Calculated properties

crystal  space group  functional  electronic permittivity by r2SCAN  experiment
K₂Se₅  P2₁2₁2₁  r²SCAN  6.63  -
Al₂S₃  Imm2  r²SCAN  4.45  -
OsPS  P2₁/c  r²SCAN  15.07  -
Bi4Ti3O12  Aea2  r²SCAN  6.23  -
Sr16Ti6IrNbO32  P-1  r²SCAN  4.85  -
LaF₃  P6₃/m  r²SCAN  2.41  -
chalcopyrite BeSnAs2  I-42d  r²SCAN  11.40  -
calcite CaCO3  R-3c  r²SCAN  2.63  electronic permittivity 2.683 (calcite, in the basal plane, extrapolated from visible refractive index, refractive index dispersion)